{"compound": "cubic TaGe", "space_group": "P2_13", "system": "face: (1 1 0), rich: Ge", "method": "DFT-r2SCAN", "E_surf of the energetically preferred (110) termination in the Ge-rich limit [J m-2]": 1.37}